[r²SCAN+U] F5 Fe6 O7 (Pm): energy of formation = -1.95 eV/atom
[r²SCAN] TiVGa2 (P4/mmm): nearest neighbours (Ga–Ga) = 2.74 Å, nearest neighbours (Ti–V) = 2.74 Å
[r²SCAN] Mn1 Ni1 V6 (Pm-3): interband ε2 (0.5 eV) = 96, interband ε2 (0.75 eV) = 78, interband ε2 (1 eV) = 61, interband ε2 (1.25 eV) = 54, interband ε2 (1.5 eV) = 56, interband ε2 (2 eV) = 34
[r²SCAN+rVV10 shifted to the HSE06 gap] Hf1 S3 Sn1 (P21/m): calculated onset above band gap = 0.60 eV, onset of direct absorption at 10 per μm = 2.31 eV, direct absorption at 589 nm = 3.5 per μm, efficiency of an ideal solar cell 0.5 μm thick by direct absorption = 19.9 %
[HSE06] Cl2 I1 O2 Tl1 (Cmcm): calculated band gap = 1.99 eV
[r²SCAN + spin-orbit coupling] CsKTl2Cl8 (I-4): valence spin splitting = 4 meV, conduction spin splitting = 0.00 meV
[r²SCAN] Mg4 Sn5 (I4/mmm): nearest neighbours (Mg–Sn) = 3.15 Å
[r²SCAN] As1 C1 Mg1 Sc2 (P4/mmm), at the lattice parameters of MgSc2CSb: mean distance to the nearest neighbour = 2.409 Å, mean distance from the As site to its 12 nearest neighbours = 3.171 Å
[r²SCAN+D3(BJ)] Hf2ZrS4Se2 (Cm): calculated band gap = 1.06 eV
[r²SCAN] Ca3 Cr1 N4 (Pbca): energy of formation = -1.18 eV/atom
[r²SCAN+rVV10] WSe2 (P-6m2), at 300 K: median speed (heat carriers along the best direction) = 2.2 km/s, median lifetime (heat carriers along the best direction) = 51 ps
[r²SCAN] Cu1 Mn1 S4 Zn2 (I-42m), T = 300 K: median free path (heat carriers) = 190 nm, median speed (heat carriers) = 2.6 km/s, median lifetime (heat carriers) = 73 ps
[HSE06] rhodochrosite (MnCO3) (R-3c): lattice constant a = 4.775 Å, lattice constant c = 15.747 Å; vs measured: a = 4.777, c = 15.664 Å (rhodochrosite)
[r²SCAN] cuprous sulfide (P43212): lattice thermal conductivity in its best direction at 300 K by the Boltzmann equation in r2SCAN = 1.19 W/(m K)
[HSE06 + spin-orbit coupling] ordered BeGeAs1.5P0.5 (C2), holes: Seebeck coefficient at 600 K (doping 1e+18 per cm³) = 534 μV/K, Seebeck coefficient at 600 K (doping 1e+19 per cm³) = 341 μV/K, Seebeck coefficient at 600 K (doping 1e+20 per cm³) = 176 μV/K, Seebeck coefficient at 600 K (doping 1e+21 per cm³) = 68 μV/K
[r²SCAN] Ag4PoSe (Amm2): colour CIELAB (L*) = 65, colour CIELAB (a*) = 0.00, colour CIELAB (b*) = -3, colour CIELAB (C*) = 3
[r²SCAN] Au1 Cu1 Rh1 Y1 (Pmmm): field gradient Vzz (Y) = -2.37 ×10²¹ V/m², field gradient's asymmetry (Y) = 0.37, field gradient Vzz (Rh) = -8.95 ×10²¹ V/m², field gradient's asymmetry (Rh) = 0.59, field gradient Vzz (Cu) = -3.05 ×10²¹ V/m², field gradient's asymmetry (Cu) = 0.12
[DD-RSH-CAM] Cl4 Cs2 F2 Mn1 (I4/mmm): largest spin moment on one atom = 3.574 μB
[DD-RSH-CAM] Cl2 Nb1 Se2 (P-1), v_Cl center, site multiplicity 2, Wyckoff letter i, coordinates 0.42, 0.85, 0.22: transition level above valence band (+1/0) = 1.41 eV, transition level below conduction band (+1/0) = 0.98 eV, transition level above valence band (0/-1) = 1.44 eV, transition level below conduction band (0/-1) = 0.94 eV
[r²SCAN] Au3 Ca2 Ga2 (C2/m): states at the Fermi level per eV per atom of its element (Ca 3d) = 0.43, states at the Fermi level per eV per atom of its element (Au 5d) = 0.097, states at the Fermi level per eV per atom of its element (Ga 4s) = 0.045, states at the Fermi level per eV per atom of its element (Ga 4p) = 0.68
[r²SCAN + spin-orbit coupling] Co2 In1 Mg6 (Immm): spin magnetisation = 0.17 T
[r²SCAN] As2 Cr1 Zr6 (P-62m): bulk modulus = 108 GPa
[r²SCAN] Ga1 Pt2 Zn2 (P-3m1): electrons per atom (filled shells, Ga 4p) = 2.4, band centre from the Fermi level (filled shells, Ga 4p) = -4.34 eV
[r²SCAN] Cu1 In1 S3 Zr1 (P21/m): field gradient Vzz (Cu) = 2.11 ×10²¹ V/m², field gradient's asymmetry (Cu) = 0.20, quadrupole coupling size (Cu) = 11.2 MHz, highest NQR line (Cu) = 5.65 MHz, field gradient Vzz (In) = 2.00 ×10²¹ V/m², field gradient's asymmetry (In) = 0.94
[r²SCAN] Mg1 O6 Sr1 Ti2 (Fm-3m): energy of formation = -3.10 eV/atom
[r²SCAN] L11 PtCu, under 3 GPa pressure: lattice constant a = 2.705 Å, lattice constant c = 12.72 Å, density = 15.99 g/cm³, mean distance to the nearest neighbour = 2.633 Å, shortest distance from Pt to its first shell of neighbours = 2.633 Å, longest distance from Pt to its first shell of neighbours = 2.705 Å; vs measured: PtCu (L1_1 (rhombohedral, ordered), R-3m) at ambient pressure: a = 2.7, c = 12.9 Å; PtCu (rhombohedral mineral, R-3m) at ambient pressure: density 15.63 g/cm³ (calculated from X-ray cell)
[HSE06] Co3 Cu2 Nb4 Ni3 (Pm), (001)-plane biaxial strain: +1.6%: calculated band gap = 0.00 eV
[r²SCAN shifted to the HSE06 gap] MgCdS2 (Cm): refractive index at long wavelengths = 2.12, electronic permittivity = 4.50, refractive index at 589 nm = 2.21, birefringence at long wavelengths = 0.008, birefringence at 589 nm = 0.009, Abbe number = 16
[r²SCAN-L] Co1 Pt3 (I4/mmm) (remark: doubtful: it includes the strain energy of another functional's geometry): energy of formation = -0.04 eV/atom
[GGA-PBEsol] Cd4 Mg2 S3 Se3 (P3m1), (0001)-plane biaxial strain: +2% (remark: doubtful): mean electronic relative permittivity = 6.024, long-wavelength refractive index (mean over directions) = 2.454
[r²SCAN+rVV10] Tl2BaCeSe4 (P2/m): energy of formation = -1.44 eV/atom
[r²SCAN] Pt5Ga3 on an InGaAs2 (110) substrate: interface energy = 0.55 J/m²